First-principles data

At the DFT-LDA level, trigonal Ge2Ga2Te5 (P-3m1) shows a cell volume (9 atoms) of 232.4 Å³.
At the r2SCAN+D3(BJ)-ATM level, cubic SrCa3O4 (Pm-3m) shows a volume of the conventional unit cell of 116.6 Å³ and a number of formula units Z of 1.
At the r2SCAN meta-GGA level, orthorhombic gallium selenide (Pnnm) (remark: doubtful: two programs disagree under PBEsol) shows a conventional cell volume (8 atoms) of 210.5 Å³.
According to Stillinger-Weber (force field), rhombohedral Zn7S3Te4 (R3m) has a volume of the conventional unit cell (hexagonal axes) of 1037 Å³, a number of atoms in the cell of 42 and a volume per atom of 24.70 Å³.
According to DFT (PBE), Gd2Os2Al (Cmmm) has a unit-cell volume (Z = 2) of 229.9 Å³.
At the PET-MAD-S 1.6 (machine-learned potential) level, NiAs-type scandium monotelluride shows a volume of the conventional unit cell of 103.1 Å³ and a number of formula units Z of 2.
According to DFT (PBEsol), tetragonal MnFe5Ni (I4mm) (remark: doubtful) has a cell volume (Z = 2) of 149.9 Å³.
According to r2SCANh, triclinic Ag3F8 (P-1) has a unit cell volume (Z = 1) of 154.8 Å³.
At the PET-OMat-S (machine-learned potential) level, tetragonal Er4Au3Li (P4/mmm) (remark: not the ground state) shows a unit cell volume (8 atoms) of 184.8 Å³.
According to DFT (PBE), YAlO3 (Cc) has a unit cell volume of 301.8 Å³, a number of atoms in the cell of 20 and a volume per atom of 15.09 Å³.
At the Stillinger-Weber (force field) level, rhombohedral Zn3S2Se (R3m) shows a conventional cell volume (hexagonal axes) of 375.7 Å³ and a number of formula units Z of 3.
According to r2SCAN meta-GGA, tetragonal ReAlGe (I4mm) has a unit cell volume (Z = 2) of 85.50 Å³ and a volume per atom of 14.25 Å³.
According to r2SCAN+D3(BJ), trigonal Hf3PtS8 (P-3m1) has a volume of the unit cell (12 atoms) of 255.5 Å³.
According to DFT (PBEsol), Nb8Pt (I4/mmm) has a unit-cell volume of 309.8 Å³ and a number of atoms in the cell of 18.
At the DFT (PBE) level, tetragonal copper manganese arsenide shows a volume of the conventional unit cell (6 atoms) of 86.82 Å³.
According to r2SCAN+U, triclinic LiMn2O2(SO4)2 (P1) has a unit cell volume (Z = 1) of 171.9 Å³ and a volume per atom of 11.46 Å³.
At the r2SCAN meta-GGA level, rhombohedral Mg2Zn5O7 (R3m) shows a unit cell volume (hexagonal axes) of 497.9 Å³, a number of atoms in the cell of 42 and a volume per atom of 11.85 Å³.
According to r2SCAN+rVV10, NbPt4S6Se4 (P3m1) has a volume of the unit cell of 303.1 Å³ and a number of atoms in the cell of 15.
At the r2SCAN meta-GGA level, SbOCl (P4/nmm) shows a unit cell volume of 110.2 Å³ and a number of atoms in the cell of 6.
According to PET-OMat-S+D3(BJ) (machine-learned potential), orthorhombic Sb2Ga3As5 (Imm2) has a unit-cell volume (20 atoms) of 526.0 Å³ and a volume per atom of 26.30 Å³.
At the AM05 level, MgFeO2 (I41/amd) shows a cell volume (16 atoms) of 151.3 Å³.
According to r2SCAN meta-GGA, orthorhombic Ti2NbSi6 (C222) has a conventional cell volume of 255.2 Å³ and a number of atoms in the cell of 18.
At the PET-OMAD-S (machine-learned potential) level, 4H-germanium shows a volume of the conventional unit cell (8 atoms) of 182.3 Å³.
According to r2SCAN+U, monoclinic Ni3Al2O8 (C2/m) has a unit cell volume of 258.4 Å³ and a number of formula units Z of 2.
At the r2SCAN meta-GGA level, rhombohedral CsBiCl6 (R-3m) shows a cell volume (hexagonal axes) of 833.6 Å³ and a number of formula units Z of 3.
At the PET-OMAD-S (machine-learned potential) level, tetragonal KYZr2O6 (P4/mmm) shows a unit cell volume (Z = 1) of 135.4 Å³ and a volume per atom of 13.54 Å³.
At the DFT (PBE) level, AlIn3O6 (R3) shows a conventional cell volume (hexagonal axes, 30 atoms) of 359.1 Å³.
At the r2SCAN meta-GGA level, zinc-blende cadmium sulphide (F-43m) shows a volume of the conventional unit cell of 202.7 Å³ and a number of atoms in the cell of 8.
At the r2SCAN meta-GGA level, Ti6GaSi (P-6m2) shows a unit cell volume of 126.4 Å³, a number of formula units Z of 1 and a volume per atom of 15.79 Å³.
According to r2SCAN meta-GGA, orthorhombic strontium tungstate (Cmc21) has a cell volume V (Z = 4) of 323.5 Å³.
At the DFT (PBEsol) level, SrAu3Sn3 (Pmmn) shows a volume of the unit cell (Z = 2) of 329.1 Å³ and a volume per atom of 23.51 Å³.
According to PET-OMat-S (machine-learned potential), trigonal CrTiNbN3 (P3m1) has a unit-cell volume of 117.4 Å³ and a number of formula units Z of 2.